Simulation summary

BaSnZr2O6 (space group No. 123) by PBE => unit cell volume (10 atoms) 148.8 Å³
Ba3Pt2 (space group No. 127) by r2SCAN => unit cell volume (10 atoms) 328.2 Å³
NbCu (space group No. 194) by MACE-MPA-0 (machine-learned potential) => unit cell volume (Z = 2) 67.40 Å³
MgCoO2 (space group No. 156) by LDA (remark: not the ground state) => unit cell volume 43.76 Å³, number of atoms in the cell 4
Mn3Cr8Si5 (space group No. 221) by MACE-MPA-0 (machine-learned potential) => unit cell volume (Z = 1) 180.8 Å³
Rb3NaHf2S6 (space group C2/m) by r2SCAN => unit cell volume (24 atoms) 605.0 Å³
Ca3In6BiSb2 (space group C2/m) by r2SCAN => unit cell volume 656.6 Å³, number of formula units Z 2
Zr3Nb3Au2 (space group No. 155) by MACE-MPA-0 (machine-learned potential) => unit cell volume (hexagonal axes) 458.6 Å³, number of formula units Z 3